Simulation summary

Fe5Ga2Al (I4/mmm) by r²SCAN → wavelength at the reflectance minimum 630 nm, reflectance at the dip 47 %
Ba4RhCuZn2 (P-6m2, hexagonal) by r2SCAN+rVV10 → wavelength at the reflectance minimum 400 nm, reflectance at the dip 44 %